According to DFT-r2SCAN, BaSrB4C4 (I422) has a density of 4.15 g/cm³, an energy above competing phases of 32 meV/atom and a cohesive energy of 6.23 eV/atom.

According to MS2, LaScO3 (P-6m2) has an electron effective mass of 0.54 electron masses.

According to DFT-PBEsol, hcp lutetium has a density of states within about 0.2 eV of the Fermi level of 1.627 states/eV per atom, a mean Fermi velocity of 3.120 10⁵ m/s, a Drude plasma energy (mean over directions) of 4.406 eV, a Drude plasma energy (in the basal plane) of 3.727 eV, a Drude plasma energy (along c) of 5.520 eV and a resistivity times mean free path, ρλ (mean over directions) of 9.366 10⁻¹⁶ Ω m².

According to DFT-PBE, RuIr (P-3m1) has a calculated band gap of 0.00 eV.

At the PET-OMat-S (machine-learned potential) level, trigonal Re$_2$Ta (P-3m1) shows an elastic constant C44 of 123.0 GPa, a Poisson's ratio (Hill average) of 0.315, a longitudinal speed of sound in a polycrystal of 4.823 km/s, a transverse speed of sound in a polycrystal of 2.508 km/s and an elastic Debye temperature of 331.6 K.

At the DFT-r2SCAN level, tetragonal Pb$_2$Hg (I4/mmm) shows a calculated band gap of 0.00 eV.

At the DFT-r2SCAN level, tetragonal Ni$_3$ZnO$_4$ (I4/mmm) shows a density of 6.81 g/cm³ and a cohesive energy of 4.56 eV/atom.

At the DFT-r2SCAN level, Zr2SbN (P63/mmc) shows a density of 7.55 g/cm³, a cohesive energy of 5.92 eV/atom and a states at Fermi level of 0.392 per eV per atom.

According to DFT-r2SCAN, rhombohedral AlNaS$_2$ (R-3m) has a density-of-states mass of the electrons of 1.02 mₑ, an electron mass in the lightest direction of 0.35 mₑ, an electron mass in the heaviest direction of 0.89 mₑ, an electrons' distance to the next band at their edge of 2.06 eV, a density-of-states mass of the holes of 5.91 mₑ and a hole mass in the lightest direction of 0.81 mₑ.

According to r2SCAN+rVV10, YCoSn (P-62m) has a density of 7.45 g/cm³, a cohesive energy of 4.73 eV/atom and a states at Fermi level of 0.568 per eV per atom.

At the r2SCAN+rVV10 level, monoclinic BaSnBO$_3$F (Pm) shows a formation energy of -2.65 eV per atom.

According to r2SCAN+rVV10, rhombohedral CdLaAsI$_2$ (R3m) has a density-of-states mass of the electrons of 3.33 mₑ, an electron mass in the lightest direction of 1.11 mₑ, an electron mass in the heaviest direction of 1.99 mₑ, an electrons' distance to the next band at their edge of 0.80 eV, a density-of-states mass of the holes of 4.29 mₑ and a hole mass in the lightest direction of 1.70 mₑ.

At the DFT-PBE level, Sc2Ir5GeB2 (P4/mbm) shows a formation energy of -0.77 eV per atom.

According to DFT-PBE, Li6AlSi (R-3m) has a density of 1.29 g/cm³, an energy above competing phases of 17 meV/atom, a cohesive energy of 2.40 eV/atom and a states at Fermi level of 0.28 per eV per atom.

According to r2SCAN+D4, PtUO4 (C2/m) has a density of 9.33 g/cm³.

According to DFT-PBE, orthorhombic BiRhCe (Pnma) has a formation energy of -0.74 eV per atom.